Simulation summary

CsKSe6Ta2 in No. 8 was studied in r2SCAN+rVV10, where its cell volume (20 atoms) equals 577.2 Å³. Within PBEsol, GePt3 in No. 140 is found to have a unit cell volume of 240.4 Å³ and a number of formula units Z of 4. Within r²SCAN, Na10SrSi12 in I-43m is found to have a unit cell volume (Z = 2) of 1068 Å³. Pb4S4SeSn2Te in No. 5 was studied in PBE, where its unit-cell volume equals 689.9 Å³ and its number of atoms in the cell equals 24.